We ran r2SCAN+rVV10 on C23H15NO (space group P-1) and found that its energy separation between the two highest valence bands is 0.03 eV.
We ran r2SCAN+rVV10 on Ag2BiAlSe4 (space group Pmn21, orthorhombic) and found that its energy separation between the two highest valence bands is 0.00 eV.
We ran r2SCAN+rVV10 on K2PdAs2 (space group Cmcm, orthorhombic) and found that its energy separation between the two highest valence bands is 0.54 eV.
We ran r2SCAN+rVV10 on Hg2ZnTe3 (space group Cc, monoclinic) and found that its energy separation between the two highest valence bands is 0.00 eV.
We ran r2SCAN+rVV10 on MgGaAlTe3Se (space group P1, triclinic) and found that its energy separation between the two highest valence bands is 0.03 eV.
We ran r2SCAN+rVV10 on AgHgSI (space group P212121) and found that its energy separation between the two highest valence bands is 0.00 eV.
We ran DFT (r2SCAN) on BiMgO(PO4) (space group P21/c, monoclinic) and found that its energy separation between the two highest valence bands is 0.00 eV.
When Sr3BrCl5 (space group C2/m) is calculated with r2SCAN+rVV10, the energy separation between the two highest valence bands is 0.03 eV.
We ran r2SCAN+rVV10 on ZnC8O4F4·4H2O (space group P-1) and found that its energy separation between the two highest valence bands is 0.29 eV.
When Sr2InSe4 (space group P-1, triclinic) is calculated with r2SCAN+rVV10, the energy separation between the two highest valence bands is 0.00 eV.
When K2W3O9(TeO3) (space group P21/c, monoclinic) is calculated with DFT (r2SCAN), the energy separation between the two highest valence bands is 0.00 eV.
When Cs2SnIBr3 (space group I4mm, tetragonal) is calculated with r2SCAN+rVV10, the energy separation between the two highest valence bands is 1.96 eV.